First-principles data

Cd5 Hg1 S3 Se2 Te1 (Cm), (001) plane strained biaxially by -2.4% by HSE => first-shell Hg bond distance (max.) 2.642 Å, lattice strain perpendicular to the (001) planes 2.717 %